First-principles data

formula  symmetry  system  method  remark  result
YNi4B  No. 191  at 2.5 gigapascals  GGA-PBEsol  -  mean atomic volume 11.8 Å³/atom
C18H12N2Se2  No. 2  at 2 gigapascals  rVV10  -  a-axis lattice constant 3.372 Å; b lattice parameter 7.867 Å; unit cell dimension c 12.67 Å; ρ_calc 2.107 g/cm³; average distance from each atom to its closest neighbor 1.199 Å; min. C–1NN distance 1.086 Å
Cu2SiS3  Cmc21  electrons  HSE06 + SOC  -  maximum power factor per unit relaxation time (PF/τ) at 300 K 12 ×10¹⁰ W/(m K² s); maximum power factor per unit relaxation time (PF/τ) at 600 K 32 ×10¹⁰ W/(m K² s); maximum power factor per unit relaxation time (PF/τ) at 900 K 49 ×10¹⁰ W/(m K² s)
MgP2  I4122  -  r2SCAN's bands fitted to HSE06's (with spin-orbit coupling)  -  electronic band gap used (HSE06 hybrid functional, spin-orbit effects included) 1.98 eV
Y2PtAg  No. 38  -  r²SCAN  -  min. optical phonon freq. at Γ (imag. as negative) 77.61 cm-1
Ba2Pd4SnGe3  P-4m2  -  r²SCAN  -  K_0 80 GPa
MgAg2SiTeSe3  Cm  Cm order with 67% unlike pairs  PBEsol0  -  calculated bandgap 2.10 eV
Sc4C3  I-43d  -  diffusion Monte Carlo on cohesion (with LDA's fixed nodes)  -  DMC cohesive energy 6.025 eV atom⁻¹
Y3Se2S2  No. 12  -  r2SCAN+rVV10  -  shear modulus of elasticity 38.1 GPa; Young's modulus of elasticity 94.3 GPa; ν 0.24; ρ_calc 4.61 g/cm³; modulus of hydrostatic compression 58.9 GPa; universal anisotropy index A^U 0.78
In2GeS  No. 122  -  HSE  doubtful  directional harmonic mean hole mass ⟨1/m_h*⟩⁻¹ 0.146 m0
L12 TiIr3  No. 221  +1% (111) biaxial strain  GGA-PBEsol  -  electronic DOS in a window of about ±0.2 eV centered on the Fermi energy 0.686 states/eV per atom; mean Fermi velocity ⟨v_F⟩ 4.800 10⁵ m/s; elastic strain energy 6.403 meV/atom; average in-plane stress (tensile positive) 7.046 GPa
CsNa2Cu3P2  No. 166  -  r²SCAN  -  conduction-band density-of-states effective mass 0.22 m0; effective density of states in the conduction band at 300 K 2.7e+18 per cm³; energy of the next conduction band above the lowest one 1.27 eV; effective mass of a hole (m*_h) 0.47 m0; density of states effective mass of holes 0.96 m0; N_V (300 K) 2.4e+19 per cm³
BaYF6  No. 2  -  r2SCAN shifted to the HSE06 gap  -  calculated excess of the optical onset over the energy gap 0.29 eV; direct absorption edge (α = 10 μm⁻¹) 3.16 eV; 589 nm absorption coefficient due to k-conserving transitions 0.00 per μm; ideal solar conversion efficiency of a 0.5 micron thick PV cell without phonon-assisted absorption 4.7 %
V4InSnC2  No. 187  -  r²SCAN  -  N(E_F) 0.67 per eV per atom
MoIrZn  No. 99  -  r²SCAN  -  mean atomic volume 14.4 Å³/atom
CdCuOS  No. 129  +0.75% (100) biaxial strain  TM  -  electronic DOS in a window of about ±0.2 eV centered on the Fermi energy 0.251 states/eV per atom